Q: What does DFT-LDA give for tetragonal AgInSnTe₄ in #82?
A: The lowest optical-branch frequency at the BZ center (negative for an imaginary mode) is 44.31 cm⁻¹.